YMoN3 [Ama2, No. 40], at T = 600 K by DFT-r2SCAN → wavenumber below which modes carry 50% of the heat in a polycrystal with 100 nm grains 90 1/cm, wavenumber below which modes carry 90% of the heat in a polycrystal with 100 nm grains 395 1/cm
Cs2AuH5 [I4mm, No. 107] by PBEsol+D3 → elastic modulus C13 10.37 GPa, elastic modulus C33 20.66 GPa, elastic modulus C44 5.51 GPa, νH 0.329, longitudinal wave speed cL in a polycrystal 2.128 km s⁻¹, transverse elastic wave velocity in the polycrystal 1.074 km s⁻¹
LiPr2AgO2Se2 [P-4m2, No. 115] by DFT-r2SCAN → ab-plane hole mass 0.64 m_e, hole effective mass along the c axis 2.2 m_e
C11H11IN4O [P-1, No. 2] by r2SCAN+rVV10 → energy above hull (E_hull) 220 meV atom⁻¹, E_coh 4.89 eV per atom, ρ 1.95 g/cm3, energy of formation including the spin-orbit interaction -0.102 eV per atom
RbBeCl3 [Cmc21, No. 36] by r2SCAN+rVV10 → CBM effective mass 0.45 m_e
CdSnBiSb [Cm, No. 8] by PET-OMAD-S (machine-learned potential) → V/N 36 Å³/atom
a-Al2O3–SiO2–Na2O (63.5 mol% Al2O3, 26.1 mol% SiO2, 10.4 mol% Na2O) by r2SCAN with HSE06's shift (remark: a learned potential made the glass) → calculated optical gap E_opt from Tauc extrapolation 5.555 eV, refractive index at a wavelength of 633 nm 1.621
NiRhCuSb [F-43m, No. 216] by DFT-r2SCAN → unscreened free-electron (Drude) plasma energy 6.21 eV, position of the lowest plasmon resonance 19.38 eV, quasi-static Q_LSPR (−ε1/ε2) at 633 nm 0.18, percentage of solar radiation absorbed by an opaque slab 42 %, VLT (10 nm film) 41 %, ⟨ε2^inter⟩ (800–2500 nm) 11